Computed values

IrAs3(110) contacted by AuZn(110); r2SCAN+rVV10 with HSE06 band edges (remark: this method failed a lab check: a barrier's change between two metals on one substrate); Schottky barrier Φn 1.06 eV; Schottky barrier Φp -0.335 eV